Calculated properties

Formula  Space group  Method  Remark  Result
CaI<sub>2</sub> (calcium diiodide)  P-3m1, trigonal  HSE06  -  cell volume V 137.7 Å³; number of formula units Z 1
Ta2Hf2GeSi  P4mm  PBEsol  -  conventional cell volume 103.8 Å³; number of atoms in the cell 6
La<sub>2</sub>AgAs<sub>2</sub>O  C2/m, monoclinic  MACE-MPA-0+D3(BJ) (machine-learned potential)  -  unit cell volume 520.7 Å³; number of formula units Z 4; volume per atom 21.70 Å³
BaMgAsF  P4/nmm, tetragonal  r²SCAN  -  cell volume (Z = 2) 185.2 Å³; volume per atom 23.14 Å³
Pd5Bi  Cmme  HSE06  -  volume of the unit cell 390.5 Å³; number of formula units Z 4
SrCuSF  P4/nmm, tetragonal  PBEsol  -  volume of the conventional unit cell 129.7 Å³; number of atoms in the cell 8
RuNi<sub>3</sub>Si<sub>2</sub>  Pmc2<sub>1</sub>, orthorhombic  PBEsol  -  unit cell volume (Z = 2) 136.5 Å³
LiSnNO  Pmmn, orthorhombic  PBEsol  -  conventional cell volume (8 atoms) 85.39 Å³
MgPt<sub>2</sub>Si<sub>2</sub>  C2/m, monoclinic  rev-vdW-DF2  -  volume of the conventional unit cell 168.1 Å³; number of formula units Z 2; volume per atom 16.81 Å³
PtSSe  P3m1, trigonal  rev-vdW-DF2  -  unit-cell volume 238.7 Å³; number of formula units Z 4
Li2MgZnAs2  P-4m2  r²SCAN  -  volume of the unit cell 109.9 Å³; number of formula units Z 1
Fe<sub>4</sub>Sb<sub>5</sub>O<sub>13</sub>  P-1, triclinic  PBEsol  not the ground state  cell volume V (Z = 2) 627.7 Å³; volume per atom 14.27 Å³
SrZn<sub>2</sub>Bi<sub>2</sub>  C2/m, monoclinic  SevenNet-l3i5 (machine-learned potential)  -  cell volume (Z = 2) 305.0 Å³
ordered Sn<sub>0.1</sub>Si<sub>0.4</sub>Ge<sub>0.5</sub>  I-4m2, tetragonal  SevenNet-0 (machine-learned potential)  -  cell volume V (20 atoms) 463.5 Å³
TaNbCN  R3m, rhombohedral  PET-OMat-S (machine-learned potential)  -  volume of the conventional unit cell (hexagonal axes) 134.8 Å³; number of formula units Z 3
CdZnSSe  P-4m2, tetragonal  N12  -  unit-cell volume 188.3 Å³; number of atoms in the cell 8; volume per atom 23.54 Å³
InNbC2  P63mc  PBEsol  -  cell volume V 121.9 Å³; number of atoms in the cell 8
Sr3Pb2O7  I4/mmm  PBEsol  -  cell volume V (Z = 2) 374.3 Å³
CaCu<sub>3</sub>Ge<sub>4</sub>O<sub>12</sub>  Im-3, cubic  HSE06  -  conventional cell volume (Z = 2) 375.0 Å³; volume per atom 9.374 Å³
CrV<sub>3</sub>  P4/nmm, tetragonal  HISS+SOC  -  volume of the unit cell (Z = 2) 99.64 Å³
Ti2Zn3Si  Pmm2  r²SCAN  -  cell volume V (78 atoms) 1147 Å³; volume per atom 14.71 Å³
Cr<sub>3</sub>N  P6<sub>3</sub>22, hexagonal  MACE-MPA-0 (machine-learned potential)  -  volume of the conventional unit cell (Z = 2) 81.18 Å³
Sc<sub>2</sub>RuCuGa<sub>4</sub>  Amm2, orthorhombic  r²SCAN  -  cell volume 260.2 Å³; number of formula units Z 2
Ge<sub>4</sub>Sb<sub>2</sub>BrI  Cm, monoclinic  PBE  -  unit-cell volume 463.3 Å³; number of atoms in the cell 16
Co<sub>3</sub>Pt  P4/mmm, tetragonal  r²SCAN  -  unit cell volume (4 atoms) 48.58 Å³
MgCdGa<sub>4</sub>O<sub>8</sub>  F-43m, cubic  GFN1-xTB (tight binding)  -  unit cell volume 648.5 Å³; number of atoms in the cell 56; volume per atom 11.58 Å³
Fe3Si  Fm-3m  r²SCAN  -  volume of the conventional unit cell (Z = 4) 177.1 Å³
Pb<sub>2</sub>ZrSnO<sub>6</sub>  Pmm2, orthorhombic  PBE  -  unit cell volume 147.8 Å³; number of formula units Z 1
Be<sub>2</sub>HBO<sub>3</sub>F<sub>2</sub>  P1, triclinic  HSE06  -  unit-cell volume (Z = 1) 92.79 Å³; volume per atom 10.31 Å³
RbScTe<sub>2</sub>  P6<sub>3</sub>/mmc, hexagonal  HSE06  -  unit cell volume 273.5 Å³; number of atoms in the cell 8; volume per atom 34.19 Å³
Na<sub>2</sub>PdS<sub>2</sub>  Cmc2<sub>1</sub>, orthorhombic  r²SCAN  -  cell volume V 396.6 Å³; number of formula units Z 4; volume per atom 19.83 Å³
Ca<sub>6</sub>TiO<sub>8</sub>  Fm-3m, cubic  PBEsol  -  cell volume (Z = 4) 825.2 Å³